DFT results

Calculations on V2Cu3Zn [P4/mmm] with PET-OMAD-S (machine-learned potential) yield a unit cell volume of 72.66 Å³, a number of formula units Z of 1 and a volume per atom of 12.11 Å³.

With r2SCAN, we obtain for NaSr2TcH6 [Fm-3m, cubic] a unit cell volume (40 atoms) of 481.2 Å³.

With r2SCAN, we obtain for β-strontium cyanamide a unit cell volume (hexagonal axes) of 207.0 Å³ and a number of atoms in the cell of 12.

With HSE06, we obtain for Y3In5O12 [Ia-3d, cubic] a unit cell volume of 2189 Å³ and a number of formula units Z of 8.

Calculations on Ag3CuZn4Ge2Si2Te12 [P1, triclinic] with r2SCAN yield a unit cell volume (Z = 1) of 733.7 Å³.

With r2SCAN, we obtain for NiBO3 [R-3, rhombohedral] a unit cell volume (hexagonal axes, Z = 6) of 246.9 Å³.

With r2SCAN, we obtain for La4Ag2Au5 [P2/m, monoclinic] a unit cell volume (11 atoms) of 280.2 Å³.

Calculations on V8Ir [I4/mmm, tetragonal] with PBEsol yield a unit cell volume of 233.3 Å³ and a number of formula units Z of 2.

Calculations on TiNb2N3 [P-3m1, trigonal] with PBE yield a unit cell volume of 62.13 Å³, a number of atoms in the cell of 6 and a volume per atom of 10.35 Å³.

Calculations on Na2CeVCl8 [P2/m, monoclinic] with r2SCAN+U+rVV10 yield a unit cell volume of 305.5 Å³, a number of atoms in the cell of 12 and a volume per atom of 25.46 Å³.

Calculations on Na4H2O2BrCl [Pm] with PBEsol yield a unit cell volume of 158.0 Å³ and a number of atoms in the cell of 10.

Calculations on WPd3 [P6_3/mmc, hexagonal] with PET-OMat-S (machine-learned potential) yield a unit cell volume (8 atoms) of 121.5 Å³ and a volume per atom of 15.19 Å³.